First-principles data

formula & symmetry & functional & remark & energy of mixing from SrSc2O4 and SrIn2O4 in the Cmcm structure [meV/atom] \\
\hline
Sr$_2$Sc$_3$InO$_8$ & Cm, monoclinic & r2SCAN+D3(BJ)-ATM & doubtful: it includes the strain energy of another functional's geometry & 8.639 \\